Calculated properties

Calculations on B3V (space group R-3m, No. 166) with PET-MAD-S 1.6 (machine-learned potential) yield a shear modulus (Hill average) of 198.5 GPa, a Young's modulus (Hill average) of 458.4 GPa, an elastic constant C11 of 586.4 GPa, an elastic constant C12 of 116.1 GPa, an elastic constant C13 of 92.74 GPa and an elastic constant C33 of 309.6 GPa.